First-principles data

crystal	space group	functional	result
Pb2SSe	P-4m2, no. 115	GGA-PBEsol	unit cell volume 295.5 Å³; number of atoms in the cell 8
GaGeLi3Se5	Cc, no. 9	r2SCAN+rVV10	unit cell volume (40 atoms) 932.4 Å³
ZnAl4Si	I41/amd	r²SCAN	unit cell volume (Z = 4) 425.9 Å³
AlCu2GaS4	I-4, no. 82	MS-B86bl	unit cell volume (16 atoms) 300.5 Å³; volume per atom 18.78 Å³
Co4GaIn	P-6m2, no. 187	MACE-MPA-0 (machine-learned potential)	unit cell volume 78.09 Å³; number of formula units Z 1; volume per atom 13.02 Å³
BiO6SbSn	P312, no. 149	r²SCAN	unit cell volume (9 atoms) 123.4 Å³
α-SnO	P4/nmm	DFT-LDA	unit cell volume 65.74 Å³; number of atoms in the cell 4
V2CrB2	P4/mbm	r²SCAN	unit cell volume 94.40 Å³; number of formula units Z 2
Hf6MnPt2	Amm2, no. 38	r²SCAN	unit cell volume (18 atoms) 344.9 Å³
cubic BaTiO3	Pm-3m	PET-OMAD-S (machine-learned potential)	unit cell volume 62.78 Å³; number of atoms in the cell 5
Ga4NiZn	I4/mcm, no. 140	r²SCAN	unit cell volume (Z = 4) 366.0 Å³
half-Heusler LiMgSb	-	DFT-LDA	unit cell volume (Z = 4) 277.2 Å³; volume per atom 23.10 Å³
1T-Se2Ti	P-3m1, no. 164	r2SCAN+rVV10	unit cell volume 66.24 Å³; number of formula units Z 1
LiNaTe	Pnma, no. 62	PBE0	unit cell volume 292.2 Å³; number of formula units Z 4; volume per atom 24.35 Å³
Zr2S4Br3Cl	P1	HSE06+D3(BJ)	unit cell volume 244.5 Å³; number of atoms in the cell 10
PdTe	R3m, no. 160	HSE	unit cell volume (hexagonal axes, Z = 9) 402.4 Å³; volume per atom 22.36 Å³
Ga4Te3Se3	P1	HSE	unit cell volume 291.4 Å³; number of formula units Z 1
AlCdTe4Tl	I-4, no. 82	r²SCAN	unit cell volume (14 atoms) 487.7 Å³
IrMg	Pm-3m, no. 221	r²SCAN	unit cell volume 29.50 Å³; number of formula units Z 1
CdMg2Pd3Zn2	Immm, no. 71	r2SCAN+rVV10	unit cell volume 246.6 Å³; number of atoms in the cell 16
CMgN2	R-3m, no. 166	r²SCAN	unit cell volume (hexagonal axes) 130.3 Å³; number of atoms in the cell 12
AlPdScTe5	P3m1, no. 156	r2SCAN+rVV10	unit cell volume 2276 Å³; number of formula units Z 10
HfSi4TiV2	Pm, no. 6	GGA-PBEsol	unit cell volume 114.0 Å³; number of atoms in the cell 8; volume per atom 14.25 Å³
In4AlSb4As	P1	GGA-PBE	unit cell volume 336.1 Å³; number of formula units Z 1